Simulation summary

Zr4Ga2Se3S5 [Cm, #8]
functional: PET-OMat-S (machine-learned potential)
cell volume: 702.7 Å³
number of formula units Z: 2

W3Co2Al [P2/c, #13]
functional: r2SCAN
volume of the conventional unit cell (Z = 12): 979.9 Å³

B2Cl3I3 [P-6, #174]
functional: PET-OMAD-S+D3(BJ) (machine-learned potential)
volume of the unit cell: 245.9 Å³
number of atoms in the cell: 8
volume per atom: 30.74 Å³

Ag2SnTeS2 [Cmc21, #36]
functional: r2SCAN+rVV10
cell volume: 641.8 Å³
number of atoms in the cell: 24
volume per atom: 26.74 Å³

LiNO3 [R-3c, #167]
functional: r2SCAN
cell volume V (hexagonal axes): 279.2 Å³
number of formula units Z: 6
volume per atom: 9.308 Å³

Zn2SnSSe2 [Imm2]
functional: PBEsol
cell volume V: 241.1 Å³
number of formula units Z: 2

Zr2Pt2Ge [P4/mbm, #127]
functional: r2SCAN
unit-cell volume: 187.6 Å³
number of formula units Z: 2

ZrV4W [F-43m, #216]
functional: PET-MAD-S 1.6 (machine-learned potential)
unit cell volume: 367.0 Å³
number of atoms in the cell: 24

NaGaSi [P63/mmc]
functional: SevenNet-l3i5 (machine-learned potential)
cell volume: 138.4 Å³
number of atoms in the cell: 6
volume per atom: 23.07 Å³

CdZn3O4 [Pm]
functional: AM05
volume of the unit cell (16 atoms): 207.0 Å³

AgMnO2 [P63/mmc]
functional: PBE
cell volume V (8 atoms): 101.7 Å³

Rb2Au2TiS4 [P42/mcm, #132]
functional: r2SCAN+rVV10
unit-cell volume: 448.7 Å³
number of formula units Z: 2

antiperovskite Mn3HgN
functional: PET-OMat-S (machine-learned potential)
remark: not the ground state
cell volume: 65.91 Å³
number of formula units Z: 1
volume per atom: 13.18 Å³

wurtzite ZnO [P63mc]
functional: r2SCAN
unit cell volume (Z = 2): 47.24 Å³

YPtIn [P-62m]
functional: PET-OMat-S (machine-learned potential)
conventional cell volume (9 atoms): 197.8 Å³

Zr4PN2S [P-6m2]
functional: r2SCAN
unit cell volume: 120.5 Å³
number of atoms in the cell: 8
volume per atom: 15.06 Å³